* FeRu2Ni2Cu [C2]: PBEsol (remark: not the ground state) net magnetic moment 1.54 μB per formula unit
* BaSr3Mn4O12 [P-6m2]: PBE+U net magnetisation 0.00 μB per formula unit
* PtCuZnGa [F-43m]: r2SCAN+rVV10 magnetic moment 0.00 μB/formula unit
* TaWV2S8 [Pmm2]: TM (remark: another spin order may be lower) net moment per formula unit 1.77 μB
* Cs3CuO3 [P63/m]: r2SCAN total magnetic moment 0.00 μB per formula unit
* LuOF [R-3m]: r2SCAN+D4 magnetic moment per formula unit 0.00 μB
* Mn4Zn3Al [Im-3m]: r2SCAN magnetic moment 14.71 μB per formula unit
* double perovskite Ba2CoMoO6: LDA (remark: other calculations of this phase find no net moment) magnetic moment per formula unit 3.0 μB